1. NaCuCo$_{2}$Cl$_{6}$ (No. 15): r2SCAN+U+rVV10 net magnetization 0.00 μ_B/atom
2. Ir$_{2}$NiPt$_{2}$ (No. 166): r2SCAN+rVV10 net magnetization 0.25 μ_B/atom
3. Au18Al17TaS36 (P-3m1): B3LYP (remark: the magnetic order is undecided) net magnetization 0.03 μ_B/atom
4. ordered Hg$_{0.5}$Zn$_{0.5}$Te (No. 115): DFT (r2SCAN) net magnetization 0.00 μ_B/atom
5. ZnTeO4 (P21/c): DFT (r2SCAN) net magnetization 0.00 μ_B/atom
6. Ti$_{5}$CuZn$_{4}$ (No. 51): DFT (r2SCAN) net magnetization 0.00 μ_B/atom
7. MnCu$_{5}$ (No. 38): HISS (remark: not the ground state) net magnetization 0.76 μ_B/atom
8. CsRu$_{2}$O$_{8}$ (No. 166): DFT (r2SCAN) net magnetization 0.09 μ_B/atom
9. SrMgB2O5 (P21): DFT (r2SCAN) net magnetization 0.00 μ_B/atom
10. Mg4Ge (P4/nmm): vdW-DF-cx net magnetization 0.00 μ_B/atom
11. Sc$_{2}$FeC$_{2}$ (No. 62): DFT (r2SCAN) net magnetization 0.11 μ_B/atom
12. Sc$_{4}$NiRh$_{2}$Pt (No. 166): DFT (r2SCAN) net magnetization 0.00 μ_B/atom
13. Ag$_{2}$CrSe$_{2}$F (No. 59): DFT (r2SCAN) net magnetization 0.50 μ_B/atom
14. Li$_{5}$OsO$_{6}$ (No. 12): DFT (r2SCAN) net magnetization 0.00 μ_B/atom
15. Bi$_{2}$MnTe$_{4}$ (No. 166): DFT (LDA) (remark: in its own antiferromagnetic order) net magnetization 0.00 μ_B/atom
16. K$_{4}$Pd$_{2}$PoSe$_{2}$S (No. 25): vdW-DF-cx net magnetization 0.00 μ_B/atom